First-principles data

[rev-vdW-DF2] monoclinic ZrSnSe₄ (space group P2/m): lowest optical-branch frequency at the BZ center (negative for an imaginary mode) = 25.28 1/cm
[PBEsol] tetragonal Ta₅Fe (space group P4/mmm): lowest optical-branch frequency at the BZ center (negative for an imaginary mode) = 63.56 1/cm